crystal & space group & case & functional & surface ionization energy [eV] \\
\hline
InSnSe$_3$ & P$\bar{3}$1m, #162 & free-standing 2D crystal, 2 layers & rVV10 & 5.7 \\
MgTa2O6 & P42/mnm & (110) surface & r2SCAN+rVV10 & 8.0 \\
InGa$_4$NAs$_4$ & Cm, #8 & (010) facet, 5.9 Å film & HISS+SOC & 5.8 \\
PdGeSe$_4$ & P2/m, #10 & free-standing 2D crystal, 1 layer & vdW-DF-cx & 5.7 \\
Tl$_2$TiO$_3$ & Pnma, #62 & (101) facet & r²SCAN & 4.8 \\
CaMg$_2$Bi$_2$ & P$\bar{3}$m1, #164 & (0001) facet, terminated by Mg over Bi, from the bulk band edges & r2SCAN+rVV10 & 3.7 \\
Cu2Nb8O21 & C2/m & (110) surface, ending in O over O and Nb2O, from the bulk band edges & HSE06 & 6.0 \\
La$_2$MgO$_4$ & I4/mmm, #139 & (103) facet, terminated by a half layer of O over O and La, from the bulk band edges & r²SCAN & 5.7 \\